Within r2SCAN+rVV10, La2BiS (R-3m, #166) is found to have a wavelength (dip in reflectance) of 720 nm and a reflectance (dip in reflectance) of 27 %. Within r2SCAN, V7Au (Pm-3) is found to have a wavelength (dip in reflectance) of 410 nm and a reflectance (dip in reflectance) of 54 %. Within r2SCAN, ScNiIrSn (F-43m) is found to have a wavelength (dip in reflectance) of 560 nm and a reflectance (dip in reflectance) of 39 %. TaNbCo4 (F-43m) was studied in r2SCAN, where its wavelength (dip in reflectance) equals 510 nm and its reflectance (dip in reflectance) equals 55 %. Within r2SCAN, Sc3Ru3GeAs2 (P-62m, #189) is found to have a wavelength (dip in reflectance) of 560 nm and a reflectance (dip in reflectance) of 45 %. Within r2SCAN, Fe2Ni (Cmcm, #63) is found to have a wavelength (dip in reflectance) of 390 nm and a reflectance (dip in reflectance) of 53 %. Within r2SCAN, La2Pt2Au (P4/mbm, #127) is found to have a wavelength (dip in reflectance) of 520 nm and a reflectance (dip in reflectance) of 41 %. La5ZnAl4 (P4/mmm, #123) was studied in r2SCAN, where its wavelength (dip in reflectance) equals 600 nm and its reflectance (dip in reflectance) equals 56 %. Within r2SCAN, LaPt3B (P4mm, #99) is found to have a wavelength (dip in reflectance) of 520 nm and a reflectance (dip in reflectance) of 50 %. AgGa2S4 (P-42m, #111) was studied in r2SCAN, where its wavelength (dip in reflectance) equals 550 nm and its reflectance (dip in reflectance) equals 10 %. Within r2SCAN, ScNiIrSi3 (I4/mmm, #139) is found to have a wavelength (dip in reflectance) of 600 nm and a reflectance (dip in reflectance) of 45 %. Within r2SCAN, TaRhIrCu (F-43m) is found to have a wavelength (dip in reflectance) of 520 nm and a reflectance (dip in reflectance) of 47 %. La4YSc3Se8 (R-3m, #166) was studied in r2SCAN, where its wavelength (dip in reflectance) equals 420 nm and its reflectance (dip in reflectance) equals 9 %. Co2TiSn (P63/mmc) was studied in r2SCAN, where its wavelength (dip in reflectance) equals 520 nm and its reflectance (dip in reflectance) equals 50 %. Within r2SCAN, CaLa3Cu4 (P4/mmm, #123) is found to have a wavelength (dip in reflectance) of 600 nm and a reflectance (dip in reflectance) of 46 %. Within r2SCAN, SrPtZn (P4/nmm, #129) is found to have a wavelength (dip in reflectance) of 480 nm and a reflectance (dip in reflectance) of 41 %. Within r2SCAN, WSi (P213, #198) is found to have a wavelength (dip in reflectance) of 580 nm and a reflectance (dip in reflectance) of 35 %. Within r2SCAN, BaMg6Sn6 (Immm, #71) is found to have a wavelength (dip in reflectance) of 400 nm and a reflectance (dip in reflectance) of 64 %. La4NSe2S (P2/m) was studied in r2SCAN+rVV10, where its wavelength (dip in reflectance) equals 550 nm and its reflectance (dip in reflectance) equals 8 %. Within r2SCAN, Fe5Co2 (R-3m, #166) is found to have a wavelength (dip in reflectance) of 420 nm and a reflectance (dip in reflectance) of 51 %. V5RuGa2 (P-4m2, #115) was studied in r2SCAN, where its wavelength (dip in reflectance) equals 410 nm and its reflectance (dip in reflectance) equals 56 %. CaCu3Ir4O12 (Im-3, #204) was studied in r2SCAN, where its wavelength (dip in reflectance) equals 740 nm and its reflectance (dip in reflectance) equals 19 %. BaZn12 (I4/mmm, #139) was studied in r2SCAN, where its wavelength (dip in reflectance) equals 700 nm and its reflectance (dip in reflectance) equals 72 %. Within r2SCAN, Y2Sc2CBi2 (I4/mmm, #139) is found to have a wavelength (dip in reflectance) of 610 nm and a reflectance (dip in reflectance) of 33 %. TaNi2Ru (I4/mmm) was studied in r2SCAN, where its wavelength (dip in reflectance) equals 610 nm and its reflectance (dip in reflectance) equals 56 %. Within r2SCAN, MgRuZn4 (Immm, #71) is found to have a wavelength (dip in reflectance) of 670 nm and a reflectance (dip in reflectance) of 46 %. La2NF2 (P-3m1, #164) was studied in r2SCAN+rVV10, where its wavelength (dip in reflectance) equals 560 nm and its reflectance (dip in reflectance) equals 8 %. YMgZn3 (Cmcm) was studied in r2SCAN, where its wavelength (dip in reflectance) equals 470 nm and its reflectance (dip in reflectance) equals 51 %. Within r2SCAN, Ca2Au4ZnGa3 (P-4m2, #115) is found to have a wavelength (dip in reflectance) of 700 nm and a reflectance (dip in reflectance) of 63 %. Mo2IrB2 (P4/mbm) was studied in r2SCAN, where its wavelength (dip in reflectance) equals 600 nm and its reflectance (dip in reflectance) equals 53 %. Th6As2P3S (C2/m, #12) was studied in r2SCAN+rVV10, where its wavelength (dip in reflectance) equals 520 nm and its reflectance (dip in reflectance) equals 17 %. ScMgIn (P63/mmc, #194) was studied in r2SCAN, where its wavelength (dip in reflectance) equals 570 nm and its reflectance (dip in reflectance) equals 53 %.